Computed values

compound, space group, method, result
Fe2OsCl8, P1, r²SCAN+U+rVV10, unit cell volume (Z = 1) 253.1 Å³; volume per atom 23.01 Å³
Bi2ScAlO6, P4/mmm, PBEsol, cell volume 118.4 Å³; number of formula units Z 1
Ga2AlInO6, R3, SevenNet-0 (machine-learned potential), unit cell volume (hexagonal axes) 312.4 Å³; number of atoms in the cell 30
YNi4Ge2, Pnma, r2SCAN, unit-cell volume (28 atoms) 391.4 Å³
Sc3GaN4, R-3m, PBEsol, "unit cell volume (hexagonal axes, 24 atoms) 256.8 Å³"
D022 TaGa3, -, PBE, volume of the unit cell 128.4 Å³; number of formula units Z 2
MnPtZn2, Fm-3m, PBE, volume of the conventional unit cell 228.8 Å³; number of atoms in the cell 16
Cs2Au2ZnHgTe4, C222, rev-vdW-DF2, cell volume 736.4 Å³; number of atoms in the cell 20
Mn2AlIn, P4/mmm, PBEsol, unit cell volume (4 atoms) 58.28 Å³
LuTiSbO6, P312, SevenNet-0 (machine-learned potential), cell volume V (9 atoms) 111.2 Å³; volume per atom 12.36 Å³
TiSnS4, Cm, LDA, unit cell volume (Z = 2) 237.7 Å³
BaGa2B2O7, R32, r2SCAN, "volume of the unit cell (hexagonal axes, 36 atoms) 563.3 Å³"
Hf2CuAl3, R-3m, r2SCAN, cell volume V (hexagonal axes) 295.4 Å³; number of formula units Z 3
Pb4Sn4Se2Te3S3, C2/m, r²SCAN+rVV10, unit cell volume 919.3 Å³; number of formula units Z 2
AgAu3Hg4S4, P-1, MACE-MPA-0 (machine-learned potential), volume of the unit cell (Z = 1) 316.4 Å³
TaPt6Pb, P4/mmm, HSE06, unit cell volume 130.6 Å³; number of formula units Z 1
K3ReO2(CN)4, P-1, r2SCAN, cell volume V (14 atoms) 268.0 Å³; volume per atom 19.14 Å³
RbCO3, R-3c, HISS, unit cell volume (hexagonal axes) 611.6 Å³; number of atoms in the cell 30; volume per atom 20.39 Å³
Ru2TaVO8, Imm2, PBEsol, volume of the unit cell (Z = 2) 250.0 Å³
NaAg2Sn, Fm-3m, r2SCAN, volume of the conventional unit cell (16 atoms) 320.5 Å³
Ca3Hf2O7, Cmc21, r2SCAN, conventional cell volume 638.4 Å³; number of atoms in the cell 48; volume per atom 13.30 Å³
MgGe2O3, P4mm, rev-vdW-DF2, volume of the conventional unit cell (Z = 2) 182.7 Å³
NaMgSc(CN2)F4, Pnma, r2SCAN, conventional cell volume (Z = 4) 525.2 Å³; volume per atom 13.13 Å³
BaHN, I4mm, SevenNet-l3i5 (machine-learned potential), cell volume (Z = 2) 111.0 Å³; volume per atom 18.49 Å³
rhombohedral FeF3, -, r²SCAN+U, "cell volume (hexagonal axes, 24 atoms) 307.7 Å³; volume per atom 12.82 Å³"
Zn5S4Se, Imm2, PET-MAD-S 1.6 (machine-learned potential), unit cell volume (20 atoms) 403.7 Å³
Zn2NI, Pnma, PBE, volume of the unit cell (Z = 4) 326.1 Å³
Fe4CuAl8, I4/mmm, r2SCAN, unit cell volume 325.8 Å³; number of atoms in the cell 26
Ag2TiCrO4, Imma, PBE+U, volume of the unit cell (Z = 4) 405.4 Å³
Zr3ICl2, C2/m, vdW-DF-cx, conventional cell volume (Z = 4) 597.8 Å³
Sn2P, Cmcm, r2SCAN, cell volume V 290.6 Å³; number of atoms in the cell 12
CrVMoO6, Cmmm, r²SCAN+U, cell volume 371.9 Å³; number of formula units Z 4; volume per atom 10.33 Å³